Ga2H4N2Te11 (P1, no. 1)
functional: HSE06 with spin-orbit coupling
valley splitting of the valence edge in HSE06: 162 meV
excess of the least direct gap over the band gap with spin-orbit coupling in HSE06: 0.20 eV